DFT results

RPBE predicts that the Pd3PtInAl (120) surface in Pmn21, #31 (remark: on (120), C next to Pt, O to Al and In) has an E_ads(dissociated CO2, adjacent fragments, RPBE) of -0.31 eV.